DFT results

LuNb2Al4 (I4/mmm), (001)-plane biaxial strain: +3% | AM05 | density of states within about 0.2 eV of the Fermi energy 0.559 states/eV per atom
CaLa2Zn (P4/mmm), +1.6% biaxial strain in the (100) plane | HSE06 | density of states within about 0.2 eV of the Fermi energy 0.687 states/eV per atom | mean Fermi velocity ⟨v_F⟩ 3.061 10⁵ m/s | strain energy 2.855 meV atom⁻¹ | average in-plane normal stress (+ tensile, − compressive) 0.756 GPa
CaPt4Ag (F-43m) | HISS (remark: doubtful) | density of states within about 0.2 eV of the Fermi energy 0.400 states/eV per atom
Pd2AuZn3 (P4/mmm) | HSE06 | density of states within about 0.2 eV of the Fermi energy 0.211 states/eV per atom | modulus of rigidity (Hill average) 50.08 GPa | E_VRH 133.8 GPa | stiffness matrix element C11 191.3 GPa | stiffness matrix element C12 94.04 GPa | stiffness matrix element C13 122.6 GPa
CdZnPb2Sb4 (I-4) | LDA | density of states within about 0.2 eV of the Fermi energy 0.091 states/eV per atom
MoRh6Sn (P4/mmm), on the lattice of MoRh6Ga | r2SCAN+SOC | density of states within about 0.2 eV of the Fermi energy 0.598 states/eV per atom
AuRhTe2 (R-3m) | PBEsol | density of states within about 0.2 eV of the Fermi energy 0.221 states/eV per atom | mean Fermi velocity ⟨v_F⟩ 3.956 10⁵ m/s | modulus of rigidity (Hill average) 18.43 GPa | E_VRH 51.33 GPa | stiffness matrix element C11 92.39 GPa | stiffness matrix element C12 50.10 GPa
PbSi3Ge4 (R3m), (0001)-plane biaxial strain: -1.5% | rev-vdW-DF2 | density of states within about 0.2 eV of the Fermi energy 0.162 states/eV per atom | strain energy 4.830 meV atom⁻¹ | average in-plane normal stress (+ tensile, − compressive) -1.922 GPa
Ni6AuZn5 (P2/m), (001) surface, 12.5 Å film | BEEF-vdW (remark: doubtful: the cells may differ in a second way, such as a distortion that only some of them made, so their differences needn't come from the stated change) | density of states within about 0.2 eV of the Fermi energy 0.447 states/eV per atom
FeSi-type AuBe | HSE12 (remark: doubtful: the k-mesh, or the interpolation on it, may be too coarse) | density of states within about 0.2 eV of the Fermi energy 0.195 states/eV per atom
ScAuAg (P4/mmm) | LAK | density of states within about 0.2 eV of the Fermi energy 0.395 states/eV per atom
α-TiCu4 | LAK | density of states within about 0.2 eV of the Fermi energy 0.473 states/eV per atom
Sc3AsS2 (Immm) | MS-PBEl | density of states within about 0.2 eV of the Fermi energy 0.443 states/eV per atom
Al4N3P (P3m1) | LDA (VWN) | density of states within about 0.2 eV of the Fermi energy 0.051 states/eV per atom
MoRh8 (I4/mmm), (001)-plane biaxial strain: -2% | WC | density of states within about 0.2 eV of the Fermi energy 1.017 states/eV per atom
FePd2Mn5 (I4/mmm), under 1.5 GPa | PBEsol (remark: doubtful) | density of states within about 0.2 eV of the Fermi energy 1.270 states/eV per atom | degree of spin polarisation around E_F 13.23 % | maximum site-projected spin moment 1.950 Bohr magnetons